{"formula": "C₁₀H₁₀CuN₆O₆", "sg": "No. 2", "xc": "r2SCAN+rVV10", "K/μ": 2.10, "longitudinal wave velocity [km/s]": 4.23, "sound velocity vT (shear mode) [km/s]": 2.28, "Debye sound velocity vD [km/s]": 2.55, "Debye temperature θD [K]": 347, "minimum lattice thermal conductivity [W/(m·K)]": 1.0}
{"formula": "TiGa₂MgO₆", "sg": "No. 146", "xc": "r²SCAN", "K/μ": 2.29, "longitudinal wave velocity [km/s]": 7.94, "sound velocity vT (shear mode) [km/s]": 4.17, "Debye sound velocity vD [km/s]": 4.67, "Debye temperature θD [K]": 647, "minimum lattice thermal conductivity [W/(m·K)]": 2.0}
{"formula": "SnInPt₅", "sg": "No. 123", "xc": "r²SCAN", "remark": "metallic, and in good metals electrons carry most of the heat", "K/μ": 3.00, "longitudinal wave velocity [km/s]": 4.11, "sound velocity vT (shear mode) [km/s]": 1.97, "Debye sound velocity vD [km/s]": 2.22, "Debye temperature θD [K]": 254, "minimum lattice thermal conductivity [W/(m·K)]": 0.66}
{"formula": "Y5ZnS4", "sg": "I4/m", "xc": "r²SCAN", "remark": "metallic, and in good metals electrons carry most of the heat", "K/μ": 1.60, "longitudinal wave velocity [km/s]": 5.66, "sound velocity vT (shear mode) [km/s]": 3.31, "Debye sound velocity vD [km/s]": 3.67, "Debye temperature θD [K]": 390, "minimum lattice thermal conductivity [W/(m·K)]": 0.87}
{"formula": "ZrGeTe₃", "sg": "No. 62", "xc": "r2SCAN+rVV10", "K/μ": 1.56, "longitudinal wave velocity [km/s]": 2.67, "sound velocity vT (shear mode) [km/s]": 1.57, "Debye sound velocity vD [km/s]": 1.74, "Debye temperature θD [K]": 164, "minimum lattice thermal conductivity [W/(m·K)]": 0.32}
{"formula": "Al₂CuPt₂CoTi₂", "sg": "No. 115", "xc": "r²SCAN", "remark": "metallic, and in good metals electrons carry most of the heat", "K/μ": 2.80, "longitudinal wave velocity [km/s]": 5.28, "sound velocity vT (shear mode) [km/s]": 2.60, "Debye sound velocity vD [km/s]": 2.92, "Debye temperature θD [K]": 359, "minimum lattice thermal conductivity [W/(m·K)]": 1.0}
{"formula": "CoSiB₂O₆", "sg": "No. 148", "xc": "r2SCAN+U", "K/μ": 1.79, "longitudinal wave velocity [km/s]": 9.15, "sound velocity vT (shear mode) [km/s]": 5.18, "Debye sound velocity vD [km/s]": 5.76, "Debye temperature θD [K]": 849, "minimum lattice thermal conductivity [W/(m·K)]": 2.7}
{"formula": "GaZn₂AgS₄", "sg": "No. 121", "xc": "r²SCAN", "K/μ": 2.64, "longitudinal wave velocity [km/s]": 5.04, "sound velocity vT (shear mode) [km/s]": 2.53, "Debye sound velocity vD [km/s]": 2.83, "Debye temperature θD [K]": 308, "minimum lattice thermal conductivity [W/(m·K)]": 0.75}